CdAgTl₂Br₅ [Cmc2₁]
functional: r²SCAN+rVV10
average Tl Bader charge: 0.69 e
average Ag Bader charge: 0.47 e
average Cd Bader charge: 1.09 e
average Br Bader charge: -0.59 e